Computed values

r2SCAN run on CuPt2Se4 (Fd-3m, no. 227) finished: Vzz(Cu) = 0.00 ×10²¹ V/m², Vzz(Se) = -2.74 ×10²¹ V/m², quadrupole asymmetry parameter for selenium = 0.00
r2SCAN run on Ba2Sc2O5 (Ima2, no. 46) finished: crystal density = 5.03 g cm⁻³, signed distance to the hull of all other phases (positive above) = 33 meV atom⁻¹, E_coh per atom = 6.33 eV atom⁻¹
r2SCAN run on L10 FeNi (P4/mmm) finished: average linear thermal expansion coefficient at 300 K = 13.1 10⁻⁶/K, αL (full QHA, 300 K) = 14.6 10⁻⁶/K, electronic part of the thermal expansion = 0.2 10⁻⁶/K, mean Gruneisen coefficient γ(300 K) = 2.16, rate of pressure rise with temperature at constant volume at 300 K = 7.5 MPa/K, relative volume increase due to zero-point motion = 0.59 % of volume
r2SCAN run on Pu2Ir3Si (R-3m) finished: mean atomic volume = 17.4 Å³/atom